crystal  space group  case  theory  undoped Seebeck coefficient at 600 K (scattering rate proportional to the DOS) [uV/K]
rhombohedral Bi4Te3S3  R3m  temperature: 600, bands: hse06  Boltzmann transport with scattering in proportion to the density of states (r2SCAN's bands fitted to HSE06's, with spin-orbit coupling)  -81